Simulation summary

compound; method; remark; result
monolayer ZrS2 on Pt3Sn(111); r2SCAN+rVV10; -; "unrelaxed work of separation 1.05 J/m²; spacing 2.42 Å; work function of the contact 5.21 eV; change of vacuum level on adding the sheet 0.0678 eV"
monolayer ZrSe3 on a Tl(0001) electrode; r2SCAN+rVV10; the sheet didn't stay whole; "unrelaxed work of separation 0.955 J/m²; spacing 2.93 Å; work function of the contact 3.71 eV"
monolayer SnSe on a Ga(010) electrode; r2SCAN+rVV10; the sheet didn't stay whole; "unrelaxed work of separation 0.933 J/m²; spacing 2.56 Å; work function of the contact 4.76 eV; change of vacuum level on adding the sheet -0.657 eV"
monolayer SnSe on Ta2Se; r2SCAN+rVV10; -; "unrelaxed work of separation 0.369 J/m²; spacing 3.242 Å; work function of the contact 3.772 eV; change of vacuum level on adding the sheet 0.121 eV"
monolayer PtS2 on a Cu(111) electrode; r2SCAN+rVV10; -; "unrelaxed work of separation 1.30 J/m²; spacing 2.13 Å; work function of the contact 4.80 eV; change of vacuum level on adding the sheet 0.346 eV"
monolayer GaTe on an Ir(100) electrode; r2SCAN+rVV10; -; "unrelaxed work of separation 1.611 J/m²; spacing 2.378 Å; work function of the contact 5.742 eV; change of vacuum level on adding the sheet -1.318 eV"
monolayer HfS2 on Cu(110); r2SCAN+rVV10; -; "unrelaxed work of separation 1.150 J/m²; spacing 2.044 Å; work function of the contact 4.496 eV; change of vacuum level on adding the sheet 0.549 eV"
monolayer WSe2 on Pb(110); r2SCAN+rVV10; -; "unrelaxed work of separation 0.407 J/m²; spacing 3.101 Å; work function of the contact 3.759 eV; change of vacuum level on adding the sheet 0.303 eV"